First-principles data

In the lab, BiCrO3 (C2/c) shows a saturation moment per atom of 0.01 μB (in a saturating field, approximate weak net moment of antiferromagnet, below 120 K). BiCrO3 (bismuth chromite) in C2, no. 5 was studied in PBE+U, where its net magnetic moment equals 0.5 μB/atom.
Within r2SCAN+U, LiVO(PO4) in P-1 is found to have a net magnetic moment of 0.0 μB/atom.
β-gallium oxide in C2/m, no. 12 was studied in r2SCAN+rVV10, where its lowest optical vibration at Γ equals 111 cm⁻¹, its highest vibration at Γ, with the longitudinal shift equals 796 cm⁻¹ and its least principal static permittivity equals 9.89.
face-centered cubic silver (+1.5% shear strain between [001] and [110]) was studied in DFT-PBEsol, where its mean distance to the nearest neighbour equals 2.850 Å, its shortest distance from Ag to its first shell of neighbours equals 2.850 Å and its longest distance from Ag to its first shell of neighbours equals 2.881 Å.
Within r2SCAN+U linear response, Monte Carlo, CsFeO2 in I-42d, no. 122 (transition: Néel) is found to have a Néel temperature by linear response of 820 K.
PtPdSi4 in R-3m (on the lattice of PtPdNi4) was studied in DFT-PBE, where its density of states within about 0.2 eV of the Fermi level equals 0.370 states/eV per atom.
GdWB2 in Pnma, no. 62 was studied in DFT-r2SCAN, where its formation energy equals -0.4 eV/atom.
MgNiSi in P4/nmm was studied in DFT-r2SCAN, where its net magnetic moment equals 0.0 μB/atom.
Within DFT-r2SCAN, LiSr2ScSi2 in Pmc2_1, no. 26 is found to have a volume of 26 Å³/atom.
Within DFT-r2SCAN, Li3CuF6 in R3, no. 146 is found to have a density of 3.46 g/cm³, an energy above competing phases of -16 meV/atom and a cohesive energy of 3.99 eV/atom.
KCdSb in P2_13, no. 198 was studied in DFT-HSE06, where its computed band gap equals 1.2 eV.
As measured, MgWO4 (P2/c) has a density of 6.89 g/cm³. monoclinic magnesium tungstate was studied in r2SCAN+U, where its density equals 6.89 g/cm³.
Within r2SCAN+rVV10, InMoO4 in C2/m, no. 12 is found to have a net magnetic moment of 0.0 μB/atom.
KAgPtF6 in F-43m was studied in DFT-r2SCAN, where its volume equals 14 Å³/atom.
Within r2SCAN+rVV10, SnGeF6 in R-3 is found to have a formation energy of -2.6 eV/atom.
Within r2SCAN+rVV10, KAs4O6Cl in P6/mmm, no. 191 is found to have a lowest optical vibration at Γ of 24 cm⁻¹, a highest vibration at Γ, with the longitudinal shift of 820 cm⁻¹ and a least principal static permittivity of 9.99.